At the r2SCAN meta-GGA level, TcPbO3 in C2221, no. 20 shows a unit cell volume (40 atoms) of 531.2 Å³ and a volume per atom of 13.28 Å³.